DFT results

When the point defect P_{S} in Cu4Zr7S16 (#160) (Wyckoff site 9b, x = 0.17, y = 0.83, z = 0.26) is calculated with r2SCAN with HSE06 band edges, the ZPL (h⁺ capture at q = -1) is 0.77 eV, the Franck–Condon relaxation energy on hole trapping by the -1 charge state is 0.25 eV, the average phonon energy for hole capture in charge state -1 is 16 meV, the lower-bound Huang-Rhys factor for capture of a hole by the defect with charge -1 is 15.0, the classical hole capture barrier from the configuration coordinate diagram (initial charge -1) is 0.28 eV and the emission peak energy for radiative hole capture in charge state -1 is 0.52 eV.

We ran r2SCAN meta-GGA on Sn7Ge16RuO48 (#1) (remark: the magnetic order is undecided) and found that its net magnetic moment μ is 0.03 μB per atom.

We ran r2SCAN+rVV10 on Ag5AlCl8 (#119) and found that its VB1–VB2 splitting is 0.26 eV.

When V2MoCu (#129) is calculated with r2SCAN+D3(BJ), the D(E) averaged from about 0.2 eV below to about 0.2 eV above EF is 0.614 states/eV per atom.

When the OsTi/a-HfSiO4 interface is calculated with r2SCAN meta-GGA (remark: a learned potential made the glass), the Φm of the separated electrode is 3.28 eV and the work of separation W_sep without relaxation is 2.30 J m-2.

We ran r2SCAN+U+rVV10 on Rb6MnCl8 (#225) and found that its spin splitting between the valence band edges is 0.92 eV and its E_CBM(opposite spin) − E_CBM is 0.20 eV.

We ran r2SCAN+U on a random solid solution of Ni0.75Fe0.25CO3 (#167) and found that its average nickel–oxygen nearest-neighbour (NN) separation is 2.08 angstrom and its average iron–oxygen nearest-neighbour (NN) separation is 2.13 angstrom.

When MnFe2I6Br2 (P-3) is calculated with r2SCAN+U+rVV10, the E above hull is 137 meV per atom, the density is 4.20 g/cm^3 and the E_form (SOC) is -0.432 eV atom⁻¹.